DFT results

Y20CrSi11 (Amm2) by r²SCAN => net magnetic moment 3.09 μB/formula unit
LiFeGe2O6 (C2/c) by r2SCAN+U => total moment μ_tot 0.00 μB per formula unit
MnFe2Pt (Pmm2) by revTPSS (remark: another spin order may be lower) => net magnetic moment 9.45 μB/formula unit
NaMo6Se8 (R-3) by GGA-PBEsol => magnetic moment 0.00 μB/formula unit
ZnBeF4 (P3121) by r²SCAN => total magnetic moment 0.00 μB per formula unit
1T-TiSe2 by vdW-DF-cx => total spin moment 0.00 μB per formula unit
spinel CdGa2O4 (Fd-3m) by r²SCAN => net magnetic moment 0.00 μB/formula unit
CoPt3 (Pm-3m) by r²SCAN => net moment per formula unit 3.1 μB
Sr2TaSbO6 (P21/c) by r²SCAN => magnetic moment 0.00 μB per formula unit
ZrTa2SnC2 (R3m) by GGA-PBEsol => total spin moment per formula unit 0.00 μB
CaSb3O7 (Pnma) by r²SCAN => total magnetic moment 0.00 μB per formula unit
KGdOSe (R3m) by GGA-PBE (remark: another spin order may be lower) => total magnetic moment 7.0 μB/formula unit
Hf3V3GeSi2 (P-62m) by r2SCAN+SOC (remark: another spin order may be lower) => total spin moment per formula unit 4.61 μB
PtTe (R-3m) by rev-vdW-DF2 => magnetic moment per formula unit 0.00 μB
Ba2Ti2Si2O (I4/mmm) by r²SCAN => total magnetic moment 0.50 μB/formula unit
TbPO4 (P21/c) by r²SCAN (remark: 4f moments left out) => net moment per formula unit 0.00 μB
ScHf10N12 (P-31m) by r²SCAN => net magnetic moment 0.00 μB per formula unit
Sr3Ca5Ni (P3m1) by r²SCAN => net magnetic moment 0.30 μB per formula unit
MnV3O5 (P-1) by r2SCAN+U => magnetic moment 0.00 μB/formula unit
CsNiRhTe2 (I-4m2) by GGA-PBE => total spin moment 0.00 μB per formula unit
MgZr(PO4)2·4H2O (P-1) by r2SCAN+rVV10 => total spin moment per formula unit 0.00 μB
Lu2Se3 (R-3c) by optB86b-vdW => magnetic moment 0.00 μB/formula unit
Ba2Sr2NiFeMo2O12 (Pmmm) by r2SCAN+U => total magnetic moment per formula unit 0.00 μB
Na3Sr2TaO6 (C2/m) by PBE0 => net moment 0.00 μB/formula unit
TlLa2Mo2O8(AsO4) (C2/c) by r²SCAN => magnetic moment per formula unit 0.00 μB
CaPaSb2 (R-3m) by r²SCAN (remark: the magnetic order is undecided) => M_tot per f.u. 0.00 μ_B
BiCrO3 (R3c) by PBEsol+SOC (remark: not the ground state) => net moment 2.99 μB/formula unit
GeSi2N4 (P21/m) by r²SCAN => net magnetic moment 0.00 μB per formula unit
TaNb3Fe12 (Im-3m) by GGA-PBEsol (remark: another spin order may be lower) => net magnetic moment 11.18 μB per formula unit
MgPd2Ga (Fm-3m) by GGA-PBEsol => magnetic moment per formula unit 0.00 μB
TlPdF6 (C2/c) by r2SCAN+rVV10 => total spin moment 0.00 μB per formula unit
FeCoSi2 (P21) by r²SCAN => total magnetic moment per formula unit 1.07 μB